| compound | space group | functional | result |
|---|---|---|---|
| NaSrAlP2 | P21/c | PBE | total magnetic moment 0.00 μB per formula unit |
| Mo2UN6 | Amm2, no. 38 | r2SCAN | magnetic moment 0.00 μB/formula unit |